DFT results

compound	space group	functional	remark	direct absorption onset at α = 1 μm⁻¹ [eV]	calculated optical absorption onset relative to Eg [eV]	direct absorption onset at α = 10 μm⁻¹ [eV]	direct optical absorption coefficient α at λ = 589 nm [per μm]	ideal solar cell efficiency for a 0.5 μm thick absorber with direct absorption only [%]
CuMg14AlO16	Pmmm	r2SCAN shifted to the HSE06 gap	-	4.38	1.73	7.10	0.00	0.0
C16H17NO5S	P-1	r2SCAN+rVV10 shifted to the HSE06 gap	-	3.09	0.04	3.72	0.00	2.8
IrHBr4	C2/c	r2SCAN+rVV10 shifted to the HSE06 gap	-	3.19	0.17	3.37	0.00	2.8
Tl5Br4Cl	Immm	r2SCAN+rVV10 shifted to the HSE06 gap	-	2.79	0.04	3.79	0.00	7.0
Lu2Ta2O7Cl2	C2/m	r2SCAN shifted to the HSE06 gap	-	4.78	0.24	5.56	0.00	0.0
NaPrP2S6	P2_1/c	r2SCAN shifted to the HSE06 gap	4f levels left out	3.94	0.12	4.11	0.00	0.1
BaSr3Sn4O12	Pm	r2SCAN shifted to the HSE06 gap	-	3.79	0.50	4.44	0.00	0.4
Zr2ON2	P1	r2SCAN shifted to the HSE06 gap	-	3.45	0.63	3.93	0.00	2.3
C13H14O3	P-1	r2SCAN+rVV10 shifted to the HSE06 gap	-	4.17	0.04	4.38	0.00	0.0
BaMnF4	I4/mcm	r2SCAN+U shifted to the HSE06 gap	-	6.24	1.49	8.34	0.00	0.0
NiMn3Cl8	C222	r2SCAN+U shifted to the HSE06 gap	-	3.99	0.17	5.70	0.00	0.1
Ca10(AsO4)6S	P-3	r2SCAN shifted to the HSE06 gap	-	4.89	0.45	6.13	0.00	0.0
K2GeVF6	P-1	r2SCAN+U shifted to the HSE06 gap	-	3.65	0.16	6.16	0.00	0.7
Na3Ir(NO2)6	R-3m	r2SCAN shifted to the HSE06 gap	-	4.55	0.13	4.93	0.00	0.0
RbK2InCl4	P2/m	r2SCAN+rVV10 shifted to the HSE06 gap	-	4.40	0.13	4.57	0.00	0.0
CaPd(PO4)2	P-3	r2SCAN shifted to the HSE06 gap	-	3.29	0.13	3.30	0.00	2.2